DFT results

[r²SCAN+rVV10] IrSe5W (#2): cell volume V = 1257 Å³, number of atoms in the cell = 56, volume per atom = 22.45 Å³
[mBEEF] Mg2NSc6 (#225): cell volume V = 764.6 Å³, number of atoms in the cell = 36, volume per atom = 21.24 Å³
[r2SCAN] Al3Pr2Si (#25): unit cell volume (Z = 1) = 140.1 Å³, volume per atom = 23.35 Å³
[PBEsol] CoH6Rb3 (#225): volume of the unit cell = 596.8 Å³, number of formula units Z = 4
[SevenNet-0 (machine-learned potential)] Co2Fe9Pd (#123): unit-cell volume = 144.8 Å³, number of formula units Z = 1
[PBE] Cl6Cs2PbSn (#123): volume of the unit cell (10 atoms) = 368.2 Å³
[PBEsol] Ca2GaPb (Amm2): unit cell volume (Z = 2) = 226.4 Å³
[PBEsol] Cd2HgS3 (#186): unit cell volume (12 atoms) = 299.1 Å³, volume per atom = 24.93 Å³
[r2SCAN] AuCuLa2 (#123): cell volume V (Z = 1) = 102.2 Å³
[r2SCAN] Ba2H6Rh (#139): unit cell volume (Z = 2) = 238.9 Å³
[r²SCAN+U+rVV10] cobalt titanate (#148): conventional cell volume (hexagonal axes, Z = 6) = 308.1 Å³
[HSE06] BaNiPb3 (#107): conventional cell volume = 279.7 Å³, number of formula units Z = 2
[r2SCAN] CdS3Zn2 (#44): volume of the unit cell = 255.9 Å³, number of formula units Z = 2
[r2SCAN] CoNiRh8 (#10) (remark: doubtful): unit cell volume (10 atoms) = 132.5 Å³, volume per atom = 13.25 Å³
[r2SCAN] ZnInGaSe4 (I-4): cell volume = 364.8 Å³, number of atoms in the cell = 14
[r²SCAN+U] Cu3MnO14V4 (#1): conventional cell volume = 296.6 Å³, number of atoms in the cell = 22
[HSE06] TaNb3P3N (Cm): unit cell volume (Z = 2) = 230.2 Å³
[r2SCAN] GeRuTi4 (#6): volume of the unit cell (Z = 3) = 291.2 Å³
[r²SCAN+rVV10] CdP8Te (#3): unit cell volume (Z = 5) = 1178 Å³
[SOGGA11] Pt7Zn2 (#162): conventional cell volume = 134.5 Å³, number of atoms in the cell = 9, volume per atom = 14.94 Å³
[PBEsol] hexagonal H3LaO3: unit-cell volume = 138.4 Å³, number of formula units Z = 2, volume per atom = 9.884 Å³
[PBEsol] SiSn (P3m1): cell volume = 538.0 Å³, number of formula units Z = 10
[MACE-MPA-0 (machine-learned potential)] CdHfIn2O6 (#146): unit cell volume (hexagonal axes) = 401.2 Å³, number of atoms in the cell = 30
[PBEsol] MgSnO3 (R-3c): unit cell volume (hexagonal axes) = 345.6 Å³, number of formula units Z = 6